DFT results

We ran DFT-r2SCAN on tetragonal Hf2AuAl (P4/mmm, #123) and found that its Hf quadrupolar asymmetry parameter η_Q is 0.00, its principal EFG component V_zz at the Al site is -2.68 ×10²¹ V/m² and its Al quadrupolar asymmetry parameter η_Q is 0.00. When Ti6NbAl5 (P2/m) (at 8 GPa) is calculated with BLYP, the calculated E_gap is 0.00 eV. When zinc-blende cadmium sulfide (F-43m, #216) (+0.5% biaxial strain parallel to (110)) is calculated with Stillinger-Weber (force field), the elastic strain energy is 0.519 meV per atom and the mean biaxial stress (tension positive) is 0.664 GPa. When tetragonal Ca2Cu6P5(101) (I4/mmm, #139) (terminated by Cu over P, P, Cu and Ca) is calculated with DFT-r2SCAN, the E_vac − E_F is 4.19 eV. When tetragonal Ag6AuBi (P4/mmm, #123) is calculated with DFT-r2SCAN, the absorption cross section per unit volume of a small sphere in water from 400 to 700 nm is 22 μm²/μm³ and the absorption cross section per unit volume of a small sphere in water from 700 to 1350 nm is 2.7 μm²/μm³. When the Al0.1875Ga0.8125As0.25P0.75/Al0.6875Ga0.3125As interface, coherently strained to (001)-oriented GaAs is calculated with HSE06 with spin–orbit coupling, the conduction-band edge of Al0.6875Ga0.3125As above that of Al0.1875Ga0.8125As0.25P0.75 is 0.160 eV, the valence-band edge of Al0.1875Ga0.8125As0.25P0.75 above that of Al0.6875Ga0.3125As is 0.0747 eV, the calculated energy gap of Al0.1875Ga0.8125As0.25P0.75 is 1.72 eV and the calculated energy gap of Al0.6875Ga0.3125As is 1.95 eV. We ran r2SCAN+rVV10 on C20H26N4O6 (P-1) and found that its convex hull distance ΔE_hull is 139 meV per atom, its cohesive energy E_c is 4.81 eV atom⁻¹ and its crystallographic density D_x is 1.47 g cm⁻³. When V3O2Te4 (C2/m) is calculated with r2SCAN+rVV10 (remark: the magnetic order is undecided), the largest atom-resolved magnetic moment is 2.21 Bohr magnetons, the μ_0M is 0.29 T, the magnitude of the spin polarization at the Fermi level is 76 % and the energy of the lowest non-ferromagnetic order relative to the ferromagnetic state is 3 meV per magnetic atom. We ran r2SCAN+U on monoclinic Mg(VO)2(PO4)2 (C2/m, #12) and found that its effective electron mass in the b direction is 4.4 m_e and its conduction-band effective mass along a is 11 m_e. We ran DFT-HSE06 on HfMnPtRh (F-43m) (remark: without LO-TO splitting) and found that its highest optical phonon frequency at Γ is 205 cm^-1. When tetragonal LaIrGe(001) (I41md, #109) (terminated by Ir over Ge) is calculated with DFT-r2SCAN, the E_vac − E_F is 4.71 eV. We ran r2SCAN shifted to the HSE06 gap on orthorhombic calcium bismuth tantalate and found that its index of refraction along a at a wavelength of 589 nm is 2.28, its refractive index along the b axis at 589 nm is 2.28 and its refractive index n_c at 589 nm is 2.27. When tetragonal CoVAl (I4mm, #107) (lattice parameters set to CoFeAl values) is calculated with PBEsol+DMFT, the largest long-lived d-shell local moment in the paramagnetic state is 0.244 Bohr magnetons, the maximum short-time (τ = 0) d-shell moment is 1.893 Bohr magnetons and the quasiparticle mass renormalisation is 1.384. We ran DD-RSH-CAM on monoclinic SrOF (C2/m, #12) (lattice parameters set to CaOF values) and found that its calculated E_gap is 9.21 eV. When ZrNb2Mo (Immm) is calculated with DFT-r2SCAN, the interband ε_2 at 0.5 eV is 76, the interband ε_2 at 0.75 eV is 37, the interband ε_2 at 1 eV is 30, the interband ε_2 at 1.25 eV is 31, the interband ε_2 at 1.5 eV is 28 and the interband ε_2 at 2 eV is 25. When monoclinic Sn2Ge3SSe4 (Cm, #8) is calculated with DFT-PBEsol, the lattice parameter along the a axis is 6.923 angstrom, the lattice parameter b is 3.999 angstrom and the c-axis lattice parameter is 16.84 angstrom. We ran DFT-r2SCAN on Fe-Co-B-Ta metallic glass (31 at.% Co, 20 at.% B and 10 at.% Ta, balance Fe) (remark: a learned potential made the glass; this method failed its lab check) and found that its κ_ph at 300 K is 0.69 W m⁻¹ K⁻¹. When hexagonal Ti6PtAs2 (P-62m, #189) is calculated with DFT-r2SCAN, the real part of the relative permittivity at 633 nm is -4.0 and the imaginary part of the dielectric function at 633 nm is 25. We ran a dielectric-dependent hybrid with spin–orbit coupling on the SrTi0.75Ge0.25O3/KTa0.75Nb0.25O3 interface, coherently strained to (001)-oriented SrTiO3 and found that its valence-band edge of SrTi0.75Ge0.25O3 above that of KTa0.75Nb0.25O3 is 0.354 eV, its calculated energy gap of SrTi0.75Ge0.25O3 is 3.57 eV and its calculated energy gap of KTa0.75Nb0.25O3 is 3.55 eV. When tetragonal Y2MgMnC (P4/mmm, #123) is calculated with DFT-r2SCAN, the real part of the relative permittivity at 633 nm is 2.6 and the imaginary part of the dielectric function at 633 nm is 11. When a missing O atom in tetragonal CdMoTeO6 (cadmium telluromolybdate) (P-421m, #113) (4e (0.18, 0.68, 0.43), under optimal growth conditions for forming this defect) is calculated with r2SCAN+rVV10 with HSE06 band edges, the formation energy at the VBM for charge state +2 is -3.59 eV and the formation energy at the VBM for charge state +1 is -1.03 eV. We ran DFT-r2SCAN on hexagonal Ba2Sr3Al5Ge (P-6m2, #187) and found that its B_0 is 36 GPa. We ran DFT-r2SCAN on orthorhombic Sc3HfPt2 (Pmc21, #26) and found that its absorption cross section per unit volume of a small sphere in water from 400 to 700 nm is 17 μm²/μm³ and its absorption cross section per unit volume of a small sphere in water from 700 to 1350 nm is 6.1 μm²/μm³. We ran DFT-r2SCAN on trigonal Mn12N5 (P-31m, #162) and found that its d_NN(Mn–N) is 1.99 angstrom.